DFT results

GeTa2MoO7(AsO4)2 (P2/c) by r²SCAN+D4 → net moment per formula unit 0.00 μB
SmRuSi (No. 129) by GGA-PBE (remark: other calculations of this phase find no net moment) → net moment per formula unit 6.07 μB
beta-NaFeO2-type LiInSe2 by r²SCANh → net moment per formula unit 0.00 μB
FeCoAl2 (No. 123) by r²SCAN → net moment per formula unit 0.83 μB